{"compound": "Sr2Zn6Si3", "space_group": "P-62m, No. 189", "method": "DFT (r2SCAN)", "unscreened Drude ħω_p [eV]": 2.97, "minimum unscreened plasma energy over polarizations [eV]": 2.07, "lowest plasmon frequency [eV]": 13.10, "interband transition threshold [eV]": 0.40, "solar absorptance of an opaque sample [%]": 51, "daylight transmission at 10 nm thickness [%]": 18}
{"compound": "half-Heusler HfPdSn", "method": "DFT (r2SCAN)", "remark": "signs depend on the cell's orientation", "piezoelectric stress coefficient e14 [C/m2]": 0.13}
{"compound": "Sc2S2Te", "space_group": "Immm, No. 71", "system": "+1.5% equibiaxial strain in (001)", "method": "GLLB-SC", "electron band mass [mₑ]": 0.68}
{"compound": "Ba3InAlGe2", "space_group": "Imm2, No. 44", "method": "DFT (r2SCAN)", "Ba 5d partial density of states at the Fermi level per eV per Ba atom": 0.54, "In 5s partial density of states at the Fermi level per eV per In atom": 0.035, "In 5p partial density of states at the Fermi level per eV per In atom": 0.26, "Al 3p partial density of states at the Fermi level per eV per Al atom": 0.26, "Ge 4s partial density of states at the Fermi level per eV per Ge atom": 0.008, "Ge 4p partial density of states at the Fermi level per eV per Ge atom": 0.17}
{"compound": "YRh2In2", "space_group": "P21/m, No. 11", "method": "DFT (r2SCAN)", "density of states at the Fermi level [per eV per atom]": 0.56}
{"compound": "Ag2NiVS4", "space_group": "P-42m, No. 111", "method": "DFT (r2SCAN)", "V_zz(Ag) [×10²¹ V/m²]": -5.80, "quadrupole asymmetry parameter for silver": 0.80, "V_zz(Ni) [×10²¹ V/m²]": -14.4, "quadrupole asymmetry parameter for nickel": 0.32, "magnitude of C_Q(Ni) [MHz]": 56.5, "max. NQR freq. (Ni) [MHz]": 28.7}
{"compound": "CuTlGeS4", "space_group": "I-4", "method": "DFT (PBEsol)", "softest optical mode frequency at q = 0 (negative if unstable) [cm^-1]": 68.74}
{"compound": "V4CrMn3", "space_group": "P4/mmm", "method": "DFT (r2SCAN)", "on-site magnetic moment m_Cr [Bohr magnetons]": 1.78}
{"compound": "Mg4InGaAs2N8", "space_group": "Pm, No. 6", "method": "MACE-MPA-0 (machine-learned potential)", "softest optical mode frequency at q = 0 (negative if unstable) [cm^-1]": 100.4}
{"compound": "CsPbCO3F", "space_group": "P-6m2, No. 187", "system": "+1.5% equibiaxial strain in (0001)", "method": "HSE06+BSE", "E_B of the lowest-lying direct exciton [eV]": 0.668, "refractive index n at 589 nm with electron-hole interaction": 1.999}
{"compound": "KAlS2", "space_group": "C2", "system": "Zn substituting for Al (site 2 of 2), 1 in 8", "method": "hybrid DFT (HSE06)", "theoretical maximum bandgap in the neighbourhood of the Fermi energy [eV]": 3.001, "theoretical electronic gap between occupied and empty levels [eV]": 1.153, "cell spin magnetic moment [Bohr magnetons]": 1, "maximum local spin moment [Bohr magnetons]": 0.328}
{"compound": "YAgSeS", "space_group": "P21, No. 4", "method": "DFT (r2SCAN)", "second-order elastic constant C46 [GPa]": 0.1}
{"compound": "TaVPt2Se8", "space_group": "P-1, No. 2", "method": "r²SCAN+rVV10", "enthalpy of formation [eV per atom]": -0.59}
{"compound": "SrY2Si3O10", "space_group": "P-1", "method": "DFT (r2SCAN)", "ω_max [cm^-1]": 1093, "highest LO phonon frequency at Γ [cm^-1]": 1093, "⟨ω_ph⟩ [cm^-1]": 447, "Debye temperature from the mean phonon frequency [K]": 858, "maximum phonon gap [cm^-1]": 115, "zero-point energy [meV atom⁻¹]": 83.1}
{"compound": "MgCuAs", "space_group": "P4/nmm, No. 129", "system": "point defect Cu_{i}, in the growth environment that most promotes this defect", "method": "r²SCAN with HSE06 band edges", "defect formation energy at mid-gap [eV]": 1.58}
{"compound": "Ba2PtGaO2", "space_group": "P4/nmm, No. 129", "method": "DFT (r2SCAN)", "enthalpy of formation [eV per atom]": -2.06}
{"compound": "BaSF6", "space_group": "C2, No. 5", "method": "DFT (r2SCAN)", "remark": "has imaginary modes; without LO-TO splitting", "highest optical phonon frequency at Γ [cm^-1]": 756}
{"compound": "La2ScSn2", "space_group": "P4/mbm, No. 127", "method": "DFT (r2SCAN)", "remark": "metallic, and in good metals electrons carry most of the heat", "K/G": 1.55, "speed of longitudinal sound waves [km s⁻¹]": 4.32, "transverse speed of sound [km s⁻¹]": 2.54, "mean acoustic wave velocity [km s⁻¹]": 2.82, "θ_D [K]": 268, "minimum phonon thermal conductivity [W/(m·K)]": 0.54}
{"compound": "ScAg2Ga2", "space_group": "I4/mmm, No. 139", "method": "DFT (r2SCAN)", "remark": "without LO-TO splitting", "highest optical phonon frequency at Γ [cm^-1]": 270}
{"compound": "BaSi(PO4)2", "space_group": "C2/m, No. 12", "system": "point defect Cl_{O}, lattice site 4i, frac. coords [0.32, 0, 0.88]", "method": "r²SCAN with HSE06 band edges", "zero-phonon line (ZPL) for hole capture at q = -1 [eV]": 3.96, "Franck-Condon shift d_FC for capture of a hole by a center of charge -1 [eV]": 1.86, "mean phonon energy E_ph for capture of a hole by the -1 charge state [meV]": 66, "Huang–Rhys factor S (lower bound, hole capture, q = -1)": 28.2, "classical activation barrier to radiationless hole capture at a centre of charge -1 [eV]": 0.59, "PL peak position for radiative hole capture by the -1 charge state [eV]": 2.10}
{"compound": "Ba5Nd8Mn4O21", "space_group": "I4/m, No. 87", "method": "r²SCAN+U", "mean atomic spin moment of manganese including its induced spin density [Bohr magnetons]": 5}
{"compound": "MgScHfFe", "space_group": "P4mm", "system": "(110) surface, 6.5 Å film", "method": "DFT (r2SCAN)", "electron work function [eV]": 3.80}
{"compound": "CaCuScSe3", "space_group": "Cmcm, No. 63", "method": "DFT (r2SCAN)", "Cu–Se nearest-neighbor distance [Å]": 2.40, "Sc–Se nearest-neighbor distance [Å]": 2.73, "Ca–Se nearest-neighbor distance [Å]": 2.97}
{"compound": "ZrNiP2", "space_group": "P4/nmm, No. 129", "method": "DFT (r2SCAN)", "T_c assuming an effective Coulomb repulsion μ* of 0.10 [K]": 0.23, "T_c assuming an effective Coulomb repulsion μ* of 0.16 [K]": 0.00}